Simulation summary

Task: estimate the r2SCAN + spin-orbit coupling result for SnAl₄Ni₁₅ (P4/mmm).
Answer: μ₀M_spin 0.20 T